Computed values

Task: estimate the r2SCAN+rVV10 result for Ca3SbN (space group Pm-3m).
Answer: total magnetic moment per formula unit 0.00 μB

Q: What does r2SCAN+rVV10 give for monoclinic Ga₃Br₅ (space group Cc, No. 9)?
A: The total magnetic moment per formula unit is 0.00 μB.

Task: estimate the r2SCAN meta-GGA result for orthorhombic CsSbB₂O₆ (space group Pna2₁, No. 33).
Answer: total magnetic moment per formula unit 0.00 μB

Task: estimate the r2SCAN meta-GGA result for CuPdTe (space group Pnma).
Answer: total magnetic moment per formula unit 0.00 μB

Q: What does r2SCAN meta-GGA give for tetragonal V₂Ru₄SiAs (space group P4/mmm, No. 123)?
A: The total magnetic moment per formula unit is 0.00 μB.

Q: What does GGA-PBEsol give for Fe2PtCo (space group Pmmm) (remark: another spin order may be lower)?
A: The total magnetic moment per formula unit is 7.30 μB.

Task: estimate the r2SCAN meta-GGA result for tetragonal Re₇OsAl₈Si₈ (space group I4mm, No. 107).
Answer: total magnetic moment per formula unit 0.00 μB

Task: estimate the r2SCAN+U result for monoclinic ferrous molybdate (space group P2/c, No. 13).
Answer: total magnetic moment per formula unit 0.00 μB

Q: What does r2SCAN meta-GGA give for tetragonal HfZr₂Pd (space group P4/nmm, No. 129)?
A: The total magnetic moment per formula unit is 0.00 μB.

Task: estimate the r2SCAN+rVV10 result for hexagonal BaZnOSe (space group P6₃mc, No. 186).
Answer: total magnetic moment per formula unit 0.00 μB

Task: estimate the r2SCAN+rVV10 result for triclinic KGa₂I₃Br₄ (space group P1, No. 1).
Answer: total magnetic moment per formula unit 0.00 μB

Task: estimate the r2SCAN meta-GGA result for RhTiRuSe4 (space group Cm).
Answer: total magnetic moment per formula unit 0.37 μB

Q: What does GGA-PBEsol give for hexagonal CaAuP (space group P6₃/mmc, No. 194)?
A: The total magnetic moment per formula unit is 0.00 μB.

Task: estimate the r2SCAN+D4 result for rhombohedral zinc monouranate (space group R-3m, No. 166).
Answer: total magnetic moment per formula unit 0.00 μB

Task: estimate the GGA-PBEsol result for Cu₂MnAl Heusler alloy (space group Fm-3m, No. 225).
Answer: total magnetic moment per formula unit 3.42 μB

Task: estimate the r2SCAN+rVV10 result for monoclinic ditantalum pentoxide (space group C2/m, No. 12).
Answer: total magnetic moment per formula unit 0.00 μB

Q: What does r2SCAN+U give for Mn2(CO3)(SeO3) (space group Pmc21)?
A: The total magnetic moment per formula unit is 0.00 μB.

Task: estimate the r2SCAN meta-GGA result for rhombohedral TiNb₂Mo₃Co₇ (space group R3m, No. 160) (remark: another spin order may be lower).
Answer: total magnetic moment per formula unit 11.68 μB

Task: estimate the r2SCAN meta-GGA result for tetragonal Ba₃SnS₅ (space group I4/mcm, No. 140).
Answer: total magnetic moment per formula unit 0.00 μB

Q: What does r2SCAN meta-GGA give for tetragonal InThO (space group P4/nmm, No. 129)?
A: The total magnetic moment per formula unit is 0.00 μB.

Task: estimate the r2SCAN+D4 result for monoclinic Bi₃Al₂Te₃I₂Br₇ (space group Cm, No. 8).
Answer: total magnetic moment per formula unit 0.00 μB

Task: estimate the DFT-LDA result for monoclinic MoInOCl₄ (space group C2, No. 5) (remark: doubtful).
Answer: total magnetic moment per formula unit 0.00 μB

Q: What does r2SCAN meta-GGA give for IrCo (space group R-3m)?
A: The total magnetic moment per formula unit is 0.00 μB.

Task: estimate the r2SCAN meta-GGA result for NiPd11Tl4H3 (space group Pmmm) (remark: the magnetic order is undecided).
Answer: total magnetic moment per formula unit 0.70 μB

Task: estimate the r2SCAN meta-GGA result for orthorhombic Hf₃B (space group Pnma, No. 62).
Answer: total magnetic moment per formula unit 0.00 μB

Q: What does r2SCAN meta-GGA give for hexagonal Mg₁₄GaBi (space group P-6m2, No. 187)?
A: The total magnetic moment per formula unit is 0.00 μB.

Task: estimate the r2SCAN meta-GGA result for rhombohedral NaAlTi₂O₆ (space group R-3, No. 148).
Answer: total magnetic moment per formula unit 0.00 μB

Task: estimate the r2SCAN meta-GGA result for cubic HfVF₆ (space group Fm-3m, No. 225) (remark: other calculations of this phase find no net moment).
Answer: total magnetic moment per formula unit 3.00 μB

Task: estimate the r2SCAN meta-GGA result for monoclinic TlAgTe₃ (space group C2/c, No. 15).
Answer: total magnetic moment per formula unit 0.00 μB

Task: estimate the rVV10 result for rhombohedral Ag₂RuBr₆ (space group R-3, No. 148).
Answer: total magnetic moment per formula unit 2.00 μB

Q: What does r2SCAN meta-GGA give for monoclinic Fe₂AsP (space group P2₁/m, No. 11)?
A: The total magnetic moment per formula unit is 0.00 μB.

Task: estimate the r2SCAN meta-GGA result for tetragonal Mn₂Co₄Au₂N (space group I4/mmm, No. 139) (remark: another spin order may be lower).
Answer: total magnetic moment per formula unit 12.59 μB